{"formula": "Bi2O2(SO4)", "sg": "C2/c", "xc": "HSE06 with spin-orbit coupling", "calculated band gap Eg [eV]": 3.37}